r2SCAN+D3(BJ) run on CaMgSbI, sheet, two layers, parallel, I over Ca finished: bilayer binding energy = 0.178 J m-2
r2SCAN+rVV10 run on Ca2MgSbAs in Cmc21 finished: rms displacement of Ca along the a axis at 298 K = 0.102 angstrom, rms displacement of Ca along the b axis at 298 K = 0.115 angstrom, 298 K rms displacement ⟨u_c²⟩^(1/2) of calcium atoms = 0.114 angstrom, rms displacement of Mg along the a axis at 298 K = 0.097 angstrom, rms displacement of Mg along the b axis at 298 K = 0.102 angstrom, 298 K rms displacement ⟨u_c²⟩^(1/2) of magnesium atoms = 0.109 angstrom
r2SCANh run on perovskite neodymium scandate finished: static dielectric constant ε_0 = 23 [measured: static permittivity = 27 (perovskite, polycrystal)]
r2SCAN meta-GGA run on Bi2Si3O9 in P63/m finished: CBM effective mass = 0.85 mₑ
r2SCAN meta-GGA run on In4Ga3P3Sb4 in P1, Pb substituting for In (site 2 of 4), 1 in 8 (remark: doubtful) finished: substitution energy E_sub = 1.1 eV
r2SCAN+rVV10 run on FrMgBr3 in P63/mmc finished: energy offset between the first and second valence bands = 0.10 eV
rev-vdW-DF2 run on Sc3Zr2Co2, (001) film, about 15 Å thick (on the ordered crystal's own axes) finished: E_vac − E_F = 2.8 eV
HSE06 with spin–orbit coupling run on SrAlO(BO3) in Pccn, conduction-band electrons finished: maximum S²σ/τ at 300 K = 3.0 ×10¹⁰ W/(m K² s), maximum S²σ/τ at 600 K = 8.4 ×10¹⁰ W/(m K² s), maximum S²σ/τ at 900 K = 15 ×10¹⁰ W/(m K² s)